First-principles data

r2SCAN+rVV10 gives BaZrTe3 in Pnma a conduction-band effective mass along b of 0.35 m0, a conduction-band effective mass along a of 0.51 m0 and an electron m* (∥ c) of 2.1 m0.